Compound  Space group  Case  Method  Remark  Result
Mn2FeGe3  Cmmm  -  r2SCAN  -  mean Bader charge (Mn) 0.35 e; mean Bader charge (Fe) 0.05 e; mean Bader charge (Ge) -0.25 e
RbZnInBr6  P312  -  HSE06  -  volume 35.7 Å³ per atom
LiVO(CO3)  P21/c  -  r2SCAN+U  -  electron density of states mass 4.5 m_e; effective density of conduction states at 300 K 2.4e+20 per cm³; distance to the next conduction band of its spin 0.00 eV; distance to the conduction bottom of the other spin 1.17 eV; hole mass 12 m_e; hole density of states mass 15 m_e
Sn(PO4)F  Pnma  n-type conduction  r2SCAN+SOC  -  Seebeck coefficient at 600 K (doping 1e+18 per cm³) -492 μV/K; Seebeck coefficient at 600 K (doping 1e+19 per cm³) -296 μV/K; Seebeck coefficient at 600 K (doping 1e+20 per cm³) -123 μV/K
KEuP4O12  P21  -  r2SCAN  -  effective density of valence states at 300 K 8e+20 per cm³; distance to the next valence band of its spin 0.00 eV; distance to the valence top of the other spin 0.04 eV
D019 Ti3Al(0001) deposited on fcc Cu(111)  -  -  r2SCAN+rVV10  -  work of separation 3.89 J/m²; shortest distance across 2.39 Å; contact potential -0.630 eV
CaMnBi2(100)  P4/nmm  CaMnBi2 termination above CaMnBi2  r2SCAN+rVV10  -  tensile surface stress averaged over directions 0.6 N/m
Ta14NbIr  Cmmm  -  r2SCAN  -  mean Bader basin volume (Ta) 17.4 Å³; mean Bader basin volume (Nb) 16.2 Å³; mean Bader basin volume (Ir) 23.2 Å³
Sm2SCl4(110)  C2/c  Cl termination above SmCl2, from the bulk band edges  HSE06  4f levels left out  surface electron affinity 2.50 eV
Y2PtCu3Ge4  P-4m2  -  r2SCAN  -  electrons per atom (filled shells, Ge 4s) 1.5; band centre from the Fermi level (filled shells, Ge 4s) -9.14 eV; electrons per atom (filled shells, Ge 4p) 3.1; band centre from the Fermi level (filled shells, Ge 4p) -3.71 eV
KNaGe2Br6  C2/c  -  r2SCAN+rVV10  -  band centre from the valence band top (filled shells, Br 4p) -2.21 eV
Nb3IrNi2  P4/mmm  -  LDA  -  volume 14.2 Å³ per atom
Y6CuZn5  Immm  -  r2SCAN  -  wavelength (dip in reflectance) 400 nm; reflectance (dip in reflectance) 44 %
Sr2(O2)F2  C2/m  n-type conduction  HSE06+SOC  -  Seebeck coefficient at 900 K (doping 1e+18 per cm³) -755 μV/K; Seebeck coefficient at 900 K (doping 1e+19 per cm³) -556 μV/K; Seebeck coefficient at 900 K (doping 1e+20 per cm³) -360 μV/K; Seebeck coefficient at 900 K (doping 1e+21 per cm³) -173 μV/K
C11H13NO  P21  -  r2SCAN+rVV10  -  mean Bader basin volume (C) 10.0 Å³; mean Bader basin volume (H) 6.3 Å³; mean Bader basin volume (O) 13.8 Å³; mean Bader basin volume (N) 15.0 Å³
Rb2MnTe2  Ibam  -  r2SCAN+SOC  -  magnetic anisotropy constant 0.052 MJ/m³; magnetic anisotropy energy 0.063 meV per magnetic atom
BaB2Te2S6  P-1  -  HSE06  -  calculated band gap 1.23 eV
Ca4RhO6  R-3c  at a temperature of 300 K  r2SCAN  -  lattice thermal conductivity within one 100 nm grain (a) 3.0 W/(m K); lattice thermal conductivity within one 100 nm grain (b) 3.0 W/(m K); lattice thermal conductivity within one 100 nm grain (c) 4.9 W/(m K)
Ti6Ir2N  C2/m  -  r2SCAN  -  wavelength (dip in reflectance) 440 nm; reflectance (dip in reflectance) 43 %
FeIn2SbO7  Imma  -  r2SCAN+U  -  distance to the next valence band of its spin 0.34 eV
Mg2CdZn2Te5  I-4m2  -  PET-OMAD-S (machine-learned potential)  -  lowest optical phonon at the zone centre (negative if imaginary) 33.18 cm⁻¹; mean lattice thermal conductivity at 300 K 5.865 W/(m K); lattice thermal conductivity across the c axis at 300 K 6.865 W/(m K); mean lattice thermal conductivity at 300 K with a single isotope of each element 6.004 W/(m K)
MnPdCuAu  I-4m2  -  r2SCAN+SOC  -  orbital moments (spins along c, Cu) 0.007 μB; orbital moments (spins along a, Cu) 0.011 μB
K2FeRuO6  R3m  uniaxial [0001] strain of -1.5%  PBEsol+DMFT  -  largest lasting moment of a d shell in the paramagnet 1.666 μB; largest instantaneous moment of a d shell 2.280 μB
Pm-3m CsHgF3(100) on P212121 BaGeO3(001)  -  -  r2SCAN+rVV10  -  work of separation 1.14 J/m²; shortest distance across 2.14 Å; interface dipole 0.566 eV